Computed values

According to HSE06, HgCdSSe (P6₃mc) (in the HgZnSSe lattice) has a lowest zone-center optical phonon frequency (negative if imaginary) of 11.22 cm⁻¹.

At the r2SCAN+U level, ZrV₂F₈ (C2/m) shows an EFG tensor eigenvalue V_zz for Zr of 9.37 ×10²¹ V/m², an EFG asymmetry parameter η at the Zr site of 0.07, a magnitude of the Zr quadrupole coupling constant of 39.9 MHz, a highest-frequency Zr NQR line of 11.9 MHz, an EFG tensor eigenvalue V_zz for V of 2.07 ×10²¹ V/m² and an EFG asymmetry parameter η at the V site of 0.28.

According to HSE06, NaCr₂PaO₈ (I4̄m2) has a calculated band gap of 2.4 eV.

At the r2SCAN level, YSc₂Rh (Immm) shows an average atomic basin volume of yttrium from Bader analysis of 22.5 Å³, an average atomic basin volume of scandium from Bader analysis of 16.4 Å³ and an average atomic basin volume of rhodium from Bader analysis of 34.8 Å³.

At the r2SCAN+rVV10 level, CaSc₂Au₃ (P4/mmm) shows a density of states within about 0.2 eV of the Fermi energy of 0.612 states/eV per atom.

According to r2SCAN, Pt4GaAl3 (R3) has an average QTAIM charge of Pt of -1.82 e, an average QTAIM charge of Ga of 0.78 e and an average QTAIM charge of Al of 2.16 e.

At the HSE06 level, Hf₅S₃Se₆Te (P3m1) shows a calculated band gap of 0.0 eV.

At the rev-vdW-DF2 level, YLuZnIn (I4/mmm) (remark: doubtful: it includes the strain energy of another functional's geometry) shows an E_f of -0.4 eV atom⁻¹.